First-principles data

We ran r2SCAN+rVV10 on CrRhTe4 in P2/m and found that its net magnetic moment of the monolayer is 2.78 μB per formula unit, its monolayer thickness between outermost atomic centers is 3.35 Å, its stacking period per layer in the parent crystal is 5.74 Å and its shortest interlayer contact distance d_min is 3.58 Å.